Simulation summary

formula; space group; case; experimental value; method; remark; result
CsPmMo2O8; P-3m1; -; -; DFT-r2SCAN; -; "hole effective mass in the ab plane 5.2 mₑ; hole effective mass along c 5.3 mₑ"
CaMg2In5; I4/mmm; -; -; DFT-r2SCAN; -; ΔEf -0.27 eV atom⁻¹
Na2Ti3Cl8; C2/m; -; -; r²SCAN+U; -; "ΔE_hull 3 meV/atom; mass density 2.46 g cm⁻³"
MgScO(BO3); Pnma; -; -; DFT-r2SCAN; -; "Vzz at the Mg nucleus -1.18 ×10²¹ V/m²; asymmetry parameter η of the Mg EFG tensor 0.89; magnitude of the Mg quadrupole coupling constant 5.68 MHz; highest pure quadrupole resonance frequency of magnesium 1.53 MHz; Vzz at the Sc nucleus 4.44 ×10²¹ V/m²; asymmetry parameter η of the Sc EFG tensor 0.37"
Ca2AuZn2P3; P6_3/mmc; -; -; DFT-r2SCAN; -; "total solar absorptance of an opaque surface 66 %; T_vis of a 10 nm film 42 %; hyperbolic spectral bandwidth Δ(ħω) 0.00 eV; mean interband ε″ (800–2500 nm) 2.2"
KCu4Se3; P4/mmm; -; -; anisotropic Eliashberg theory in r²SCAN; -; Tc (anisotropic Eliashberg, r2SCAN, any SOC correction included) 0.0 K
In2Al2As3Bi; Amm2; -; -; PET-OMAD-S (machine-learned potential); -; "minimum optical phonon frequency ω_min at the Γ point (imaginary modes negative) 26.66 cm⁻¹; mean phonon thermal conductivity κph at a temperature of 300 K 5.857 W/m·K; Tr(κL)/3 at 300 K with zero isotopic mass variance 5.860 W/m·K"
LaIr3B2; P6/mmm; -; -; DFT-r2SCAN; -; "mass density 14.70 g cm⁻³; formation energy with respect to competing phases 41 meV/atom; cohesive energy 6.99 eV atom⁻¹; total DOS at the Fermi energy 0.31 per eV per atom"
orthorhombic Ba2SiO4; Pnma; (010) facet; -; DFT-r2SCAN; -; surface energy γ 0.81 J/m2
CoPtO4; P2_1/c; -; -; r²SCAN+U; -; N(EF) including spin-orbit coupling 0.40 per eV per atom
tetragonal MnF2 (110)/orthorhombic KAs (001) interface; -; -; -; r²SCAN+rVV10 with HSE06 band edges; -; "valence band offset of MnF2 with respect to KAs -3.05 eV; conduction band offset of MnF2 with respect to KAs 0.422 eV"
MgTi2VO6; R3; -; -; r²SCAN+U and HSE06; -; "maximum longitudinal piezoelectric coefficient e33* 2.97 C/m²; maximum d33 over all directions 15.5 pC/N; max. piezo charge constant d (shear mode) 31.2 pC/N; magnitude of the hydrostatic piezoelectric coefficient dh 6.9 pC/N; effective g33 along the optimum direction 55.6 mV m/N; square of the maximum thickness-mode electromechanical coupling factor 11.9 %"
MgV2O6; C2/c; calculated at 600 K; -; DFT-r2SCAN; -; "cutoff frequency for 50% of the phonon heat transport in 100 nm grains 132 cm⁻¹; cutoff frequency for 90% of the phonon heat transport in 100 nm grains 779 cm⁻¹"
Cu2CdGeTe2S2; C2; electrons; -; r²SCAN with spin–orbit coupling; The undoped crystal's own electrons and holes change the coefficient by 10 μV/K or more up to 10¹⁸ per cm³ at 600 K and up to 10¹⁹ at 900 K, and the second set's often at heavier doping and lower temperature too. Those values hang on the gap, and on giving electrons and holes the same relaxation time. r2SCAN usually makes a gap too narrow. HSE06 gives these bands a gap of 0.97 eV; "(PF/τ)_max (300 K) 4.0 ×10¹⁰ W/(m K² s); (PF/τ)_max (600 K) 13 ×10¹⁰ W/(m K² s); (PF/τ)_max (900 K) 22 ×10¹⁰ W/(m K² s)"
LaGaBi2; P6/mmm; -; -; DFT-r2SCAN; -; bulk modulus B 56 GPa
Ge (100) with a Pt overlayer; -; -; Pt on Ge: Schottky barrier for electrons = 0.58 eV (n-type, I-V); r²SCAN with HSE06 band edges; -; "Schottky barrier height for electrons 0.597 eV; Schottky barrier height for holes 0.0561 eV"
Sc6IrSe2; P-62m; Ir-193 Mossbauer data; -; DFT-r2SCAN; -; iridium isomer shift referenced to metallic iridium 2.71 mm/s
Sc2AsO2; I4/mmm; -; -; DFT-r2SCAN; -; "elastic shear modulus 28.2 GPa; modulus of elasticity in tension 77.2 GPa; Poisson coefficient 0.37; mass density 4.31 g cm⁻³; B 96.1 GPa; universal elastic anisotropy index 11"
YScSb; I4/mmm; -; -; r²SCAN+rVV10; -; "5p orbital population per Sb atom (occupied states) 3.9; occupied Sb 5p band centre relative to EF -3.33 eV"
Zn3InGaO6; R3m; indium antisite on the zinc site (InZn), 3a site at x = 0, y = 0, z = 0.52, growth conditions giving the lowest defect formation energy; -; r²SCAN with HSE06 band edges; further charges may be stable; energy of formation for net charge +1 with the electron chemical potential at the VBM -2.38 eV
Li2AgNpCl8; P-1; -; -; r²SCAN+U; -; "mean net atomic charge of Li from Bader analysis 0.91 e; mean net atomic charge of Ag from Bader analysis 0.86 e; mean net atomic charge of Np from Bader analysis 2.37 e; mean net atomic charge of Cl from Bader analysis -0.63 e"
Ti3GaC; Cmcm; -; -; DFT-r2SCAN; -; "Vzz at the Ga nucleus 9.00 ×10²¹ V/m²; asymmetry parameter η of the Ga EFG tensor 0.60; magnitude of the Ga quadrupole coupling constant 37.2 MHz; highest pure quadrupole resonance frequency of gallium 19.7 MHz; Vzz at the C nucleus 0.28 ×10²¹ V/m²; asymmetry parameter η of the C EFG tensor 0.34"
Zr2N2Se; Immm; -; -; r²SCAN shifted to the HSE06 gap; -; "long-wavelength refractive index 2.72; high-frequency dielectric constant 7.42; refractive index at 589 nm 2.94; optical anisotropy Δn in the long-wavelength limit 0.375; double refraction for 589 nm light 0.507; direct absorption edge (α = 1 μm⁻¹) 2.55 eV"
K3ScP2; Ibam; -; -; r²SCAN+rVV10; -; "vibrational Helmholtz energy A_vib at 50 K 29 meV/atom; vibrational Helmholtz energy A_vib at 100 K 24 meV/atom; vibrational Helmholtz energy A_vib at 200 K 2 meV/atom; vibrational Helmholtz energy A_vib at 298 K -31 meV/atom; vibrational Helmholtz energy A_vib at 600 K -175 meV/atom; vibrational Helmholtz energy A_vib at 1000 K -425 meV/atom"